| Formula | Symmetry | Case | Functional | Remark | Result |
|---|---|---|---|---|---|
| In4 Pd5 Pt4 | I4/m | - | r2SCAN | - | indium electric field gradient (V$_{zz}$) 5.38 ×10²¹ V/m²; η$_{Q}$(In) 0.97; abs(C$_{Q}$) for In 100 MHz; highest pure quadrupole resonance frequency of indium 15.4 MHz |
| La2 O6 Pd1 Sc1 | C2/m | - | r2SCAN | - | mean Bader effective charge Q$_{B}$ of La 2.14 e; mean Bader effective charge Q$_{B}$ of Pd 1.25 e; mean Bader effective charge Q$_{B}$ of Sc 2.05 e; mean Bader effective charge Q$_{B}$ of O -1.26 e |
| Cu3 Ga1 Y2 | Fmmm | - | r2SCAN | - | Ga 4p PDOS per atom integrated over occupied states 2.8; band center ε_4p − E$_{F}$ of occupied Ga states -2.14 eV |
| As1 Au1 Te4 | C2/m | uniaxially strained by -1.5% along [100] | MACE-MPA-0 (machine-learned potential) | - | lowest zone-centre optic mode frequency (negative when imaginary) -36.08 1/cm |
| Mg1 Te3 Zn2 | Cm | - | r2SCAN | - | enthalpy of formation -0.71 eV atom⁻¹ |
| Cu2 La2 Sn3 | Cmcm | - | r2SCAN | - | C44 40.0 GPa; C55 58.7 GPa; C66 45.8 GPa |
| Al1 Hf4 P1 | I422 | - | WC | - | volume 18.5 Å³/atom |
| nickel carbodiimide | P6$_{3}$/mmc | - | r2SCAN shifted to the HSE06 gap | - | calculated absorption threshold measured from the band-gap energy 0.35 eV; E$_{onset}$ (direct absorption, α = 10/μm) 3.72 eV; coefficient of direct absorption for 589 nm light 0.00 per μm; ideal PCE at 0.5 μm absorber thickness (direct transitions only) 0.6 % |
| hexagonal perovskite barium nickelate | - | K$_{\mathrm{Ba}}$ defect | r2SCAN with HSE06 band edges | further charges may be stable | (−/+) transition level above the valence band 0.40 eV; (−/+) transition level below the conduction band 2.85 eV |
| C3 Ge3 Nb2 Ta4 | C2/c | - | r2SCAN | - | Ge 4p PDOS per atom integrated over occupied states 2.8; band center ε_4p − E$_{F}$ of occupied Ge states -3.44 eV; C 2p PDOS per atom integrated over occupied states 3.2; band center ε_2p − E$_{F}$ of occupied C states -5.02 eV |
| LaRhSn3 | P2/m | - | r2SCAN | - | Sn 5s PDOS per atom integrated over occupied states 1.4; band center ε_5s − E$_{F}$ of occupied Sn states -7.51 eV; Sn 5p PDOS per atom integrated over occupied states 2.6; band center ε_5p − E$_{F}$ of occupied Sn states -2.74 eV |
| Ba2 Ga1 S5 Sc1 | Cmc2$_{1}$ | - | r2SCAN+rVV10 and r2SCAN | signs depend on the cell's orientation | d$_{15}$ 1.3 pC/N; d$_{24}$ -1.9 pC/N; d$_{31}$ -0.4 pC/N; d$_{32}$ 8.2 pC/N; d$_{33}$ -6.1 pC/N |